Simulation summary

rock salt YTe (space group No. 225), start: PBEsol by G0W0 from PBEsol -> electron lifetime at 2 eV (G0W0 on PBEsol) 2.8 fs, electron inelastic mean free path at 2 eV (G0W0 on top of PBEsol) 1.4 nm, electron inelastic mean free path at 5 eV (G0W0 on top of PBEsol) 0.7 nm
Ag1 Mn1 Se2 (space group No. 8) by G0W0 from PBEsol -> electron lifetime at 2 eV (G0W0 on PBEsol) 2.2 fs, electron inelastic mean free path at 2 eV (G0W0 on top of PBEsol) 0.7 nm, electron inelastic mean free path at 5 eV (G0W0 on top of PBEsol) 1.4 nm, quasihole lifetime at 2 eV from one-shot GW on top of PBEsol 4.5 fs, inelastic mean free path λ_h for holes at 2 eV from one-shot GW with a PBEsol starting point 1.2 nm, λ_maj/λ_min for 2 eV electrons (G0W0/PBEsol) 18.0